Computed values

According to DD-RSH-CAM, H vacancy in KSrCoH6 in F-43m has a (0/+) donor level above the valence band of 3.02 eV, a (0/+) donor level below the conduction band of 3.90 eV, a (-/0) acceptor level above the valence band of 6.89 eV and a (-/0) acceptor level below the conduction band of 0.03 eV. At the r²SCANh level, LiNO₃ (lithium nitrate) in R3̄c (without spin polarization) shows a volume per atom of 9.4 Å³/atom. According to r²SCAN, CoNi₃Ga₄ in I4/mmm has a d ln μ/d ln V of the magnetic moment μ of 1.11 and a bulk modulus B of 172 GPa. At the r²SCAN level, La₁₀MgTi₇O₃₀ in P3 shows a per-atom electron population of the occupied La(5d) states of 1.1, a lanthanum 5d band centre (filled states only, valence band top at zero) of -2.70 eV, a per-atom electron population of the occupied La(4f) states of 0.2, a lanthanum 4f band centre (filled states only, valence band top at zero) of -1.76 eV, a per-atom electron population of the occupied Ti(3d) states of 1.9 and a titanium 3d band centre (filled states only, valence band top at zero) of -3.16 eV.